First-principles data

| Formula | Space group | Functional | Remark | Result |
|---|---|---|---|---|
| VTaSb2O10 | Cm, no. 8 | DFT-LDA | - | conventional cell volume (28 atoms) 363.5 Å³; volume per atom 12.98 Å³ |
| AuCuI2 | I-42d, no. 122 | r²SCAN+D3 | - | conventional cell volume (16 atoms) 474.7 Å³ |
| WMoSe4 | Amm2 | r²SCAN+D3(BJ) | - | conventional cell volume (48 atoms) 985.4 Å³; volume per atom 20.53 Å³ |
| TaB | Fm-3m, no. 225 | DFT (PBE) | - | conventional cell volume 97.04 Å³; number of formula units Z 4 |
| Ni5PdIr | Imm2, no. 44 | PET-OMat-S (machine-learned potential) | - | conventional cell volume 169.4 Å³; number of atoms in the cell 14 |
| PtRu | P-6m2, no. 187 | OFR2 | - | conventional cell volume 28.58 Å³; number of formula units Z 1; volume per atom 14.29 Å³ |
| ZrGeO4 | P-4m2 | vdW-DF-cx | - | conventional cell volume (6 atoms) 64.47 Å³; volume per atom 10.74 Å³ |
| Al2NP | P3m1, no. 156 | r²SCAN+D3(BJ) | - | conventional cell volume (Z = 3) 162.7 Å³; volume per atom 13.56 Å³ |
| CaTe | P6_3/mmc, no. 194 | DFT (r2SCAN) | - | conventional cell volume (Z = 2) 131.3 Å³; volume per atom 32.82 Å³ |
| CdPbSSe | P6_3mc, no. 186 | hybrid DFT (HSE06) | - | conventional cell volume 258.7 Å³; number of atoms in the cell 8; volume per atom 32.33 Å³ |
| Al3Cu3SiSe8 | P-4, no. 81 | DFT (r2SCAN) | - | conventional cell volume (15 atoms) 334.5 Å³ |
| Pd3Pt3La2 | P-4m2, no. 115 | DFT-LDA | - | conventional cell volume (8 atoms) 141.1 Å³ |
| GaKO2 | P4_12_12, no. 92 | DFT (r2SCAN) | - | conventional cell volume 246.7 Å³; number of atoms in the cell 16 |
| W7NbTa24 | Fm-3m, no. 225 | DFT (r2SCAN) | - | conventional cell volume 2235 Å³; number of formula units Z 4; volume per atom 17.46 Å³ |
| CoTi2ZrSi4 | Pmm2, no. 25 | DFT (PBEsol) | - | conventional cell volume 116.3 Å³; number of formula units Z 1; volume per atom 14.54 Å³ |
| CsBi4Te6 | C2/m | BLYP | it relaxed far from the starting structure | conventional cell volume (Z = 8) 3820 Å³; volume per atom 43.41 Å³ |